DFT results

Formula; Space group; experimental value; Method; Remark; Result
CuTlS; Pnma, orthorhombic; -; HSE; -; computed least direct gap 0.85 eV
CsCu3OTe; P3m1; -; HSE; -; computed least direct gap 1.83 eV
UB2O6; C2/c, monoclinic; density 5.1 g/cm³ (calculated from X-ray cell, X-ray diffraction); HSE06+D3; -; "computed least direct gap 4.92 eV; density 5.20 g/cm³; energy above competing phases -45 meV/atom"
TlPaOBr4; C2/m; -; HSE; -; computed least direct gap 3.50 eV
TaTe2Br6; P-1, triclinic; -; HSE; -; computed least direct gap 1.43 eV
Au2RbCs4Cl3; Amm2, orthorhombic; -; HSE; -; computed least direct gap 1.79 eV
CuLi3O2; Ibam, orthorhombic; -; HSE; -; computed least direct gap 3.14 eV
CaKF3; Pnma, orthorhombic; band gap 10.86 eV; HSE; -; computed least direct gap 9.09 eV
CrGaMgO4; P-4m2, tetragonal; -; r²SCAN+U; -; computed least direct gap 3.73 eV
K6VAsTe3; P63mc; -; r²SCANh; -; "computed least direct gap 1.59 eV; density 2.92 g/cm³"
Ca2ZrTe4; Cmmm; -; HSE; -; computed least direct gap 0.92 eV
SnPr2O2S3; Pnma, orthorhombic; -; HSE; 4f levels left out; computed least direct gap 2.87 eV
CuLiS; P1, triclinic; -; HSE; -; "computed least direct gap 2.24 eV; density 3.68 g/cm³; energy above competing phases 15 meV/atom"
Zr2SrBaO6; Fm-3m, cubic; -; HSE; -; computed least direct gap 4.77 eV
Tl3In2Cl7; P-1; -; HSE; -; computed least direct gap 3.04 eV
S3Cl2; C2, monoclinic; -; r²SCAN+rVV10; -; computed least direct gap 1.73 eV